Calculated properties

Calculations on Zr3Pt (space group Cmcm) with r2SCAN yield a Zr 4d orbital occupancy per atom of 3.1, a zirconium 4d band centre (filled states only, Fermi level at zero) of -1.68 eV, a Pt 5d orbital occupancy per atom of 8.8 and a platinum 5d band centre (filled states only, Fermi level at zero) of -4.34 eV. With HSE06 + SOC, we obtain for ordered Ba0.5Ca0.5AgP (space group P-3m1) an intrinsic Seebeck coefficient at 300 K with DOS scattering of 896 uV/K, an intrinsic Seebeck coefficient at 600 K with DOS scattering of 479 uV/K and an intrinsic Seebeck coefficient at 900 K with DOS scattering of 335 uV/K. Calculations on the (110) surface of GaZn2AgSe4 (space group I-42m) (top layer AgGaSe2, then Se and, on the other side, top layer Se, then 2 Zn) with r2SCAN yield a mean surface excess energy per unit area of 0.38 J/m² and a mean direction-averaged surface stress (tensile positive) of 0.5 N/m. Calculations on Pt4HfScSi2 (space group Amm2) with PBEsol yield a volume of 15.6 Å^3/atom. Calculations on CrMoSb4 (space group Cm) (-1.2% (001) biaxial strain) with r2SCAN yield a lattice parameter a of 10.00 angstrom, a unit-cell edge length b of 3.667 angstrom, a unit cell dimension c of 8.177 angstrom, a ρ of 8.171 g/cm³, an average distance from each atom to its closest neighbor of 2.783 angstrom and a distance from chromium to the closest atom in its first coordination shell of 2.721 angstrom. With r²SCAN+rVV10, we obtain for Ga4Sb3P (space group P-43m) a shear modulus G of 39 GPa and a Young modulus of 96 GPa. With HSE06, we obtain for CrSbO5 (space group C2/c) a calculated smallest direct gap of 2.55 eV and a bandgap calculated with spin–orbit coupling (SOC) of 2.38 eV. With Boltzmann equation in r²SCAN, with Ge's mass set to 24.3, we obtain for MgGeO3 ilmenite (temperature: 300, grain: 20, mass of: Ge, mass: 24.3) a κl,avg (300 K, BTE, r2SCAN, mass of one element modified) of 21.54 W/m·K, a phonon thermal conductivity κph in the highest-κ direction at 300 K, from the Boltzmann equation with r2SCAN and a modified mass for one element of 23.09 W/m·K, a lowest directional κL at 300 K (r2SCAN, phonon BTE, mass of one element altered) of 18.44 W/m·K, a lattice thermal conductivity anisotropy κ_max/κ_min at 300 K with one element's mass changed (BTE, r2SCAN) of 1.25, a r2SCAN BTE isotope-pure κph at T = 300 K, averaged over directions, with one element assigned a different mass of 22.02 W/m·K and a r²SCAN BTE mode-averaged phonon linewidth normalized by frequency at 300 K with mass substitution on one element of 0.99 %. Calculations on ordered Sc3Hf0.5Zr1.5 (space group P2_1/m) with r2SCAN yield a volume of 23.9 Å^3/atom. Calculations on TaYMgBaO6 (space group F-43m) with r2SCAN yield a formation energy per atom of -3.23 eV atom⁻¹. Calculations on Cr2GaBiS6 (space group P2_1/m) with r2SCAN yield an E_above_hull of 4 meV atom⁻¹, a cohesive energy per atom of 3.82 eV atom⁻¹, a ρ of 4.64 g/cm³ and a formation energy E_f calculated with spin–orbit coupling (SOC) of -0.809 eV atom⁻¹. Calculations on Ag3VSeS3 (space group R3m) with r²SCAN+rVV10 and r²SCAN yield a hole–LO-phonon Fröhlich coupling αh of 0.272, an Eb (hole polaron) of 8.6 meV, a polaronic hole mass of 0.83 m_e and a ⟨ħω_LO⟩ of 32 meV. Calculations on NiGeP (space group P2_1/c) with r2SCAN yield a total magnetic moment per atom of 0.00 μB/atom. With r²SCAN with HSE06 band edges, we obtain for a S-for-F substitution (SF) in Ti4Ba2O9F2 (space group C2/m) (remark: further charges may be stable) a (+3/+1) charge transition level above the VBM of 2.40 eV, a (+3/+1) charge transition level below the CBM of 1.71 eV, a (+1/-1) charge transition level above the VBM of 2.63 eV and a (+1/-1) charge transition level below the CBM of 1.48 eV. With r²SCAN+rVV10, we obtain for Fm-3m YSb(100) on Fm-3m CaO(100), fit 2 (remark: this method failed a lab check: work of separation) an interfacial work of separation of 0.639 J/m². With PBEsol, we obtain for PbHf2Ba3O9 (space group P-3m1) a frequency of the lowest Γ-point optical mode (negative values denote imaginary frequencies) of 49.06 cm^-1, an average high-frequency dielectric constant of 5.001, a n_avg (long-wavelength limit, mean over directions) of 2.236 and an extraordinary minus ordinary refractive index of -0.003.